Computed values

r2SCAN+rVV10 gives Al12 Co1 Ir2 La12 Ni9 (Pm, #6) a net spin moment of 0.00 μ_B/atom.
rVV10 predicts that Te8 Ti1 V3 (R-3m, #166) (up-up-down magnetic order) has a net spin moment of 0.13 μ_B/atom.
HSE gives Br6 Ca1 Mn1 (C2, #5) a net spin moment of 0.38 μ_B/atom.
WC predicts that Ba2 Lu1 O6 Ru1 (Fm-3m, #225) has a net spin moment of 0.29 μ_B/atom.
r²SCAN gives Pd4 Si4 Ti3 (Immm, #71) a net spin moment of 0.00 μ_B/atom.
r²SCAN predicts that Mn2CoGa3 (P4/mmm) has a net spin moment of 0.00 μ_B/atom.
r2SCAN+U predicts that Al1 In1 Ni2 O5 (P21, #4) has a net spin moment of 0.06 μ_B/atom.
r²SCAN gives beta-MnS a net spin moment of 0.00 μ_B/atom.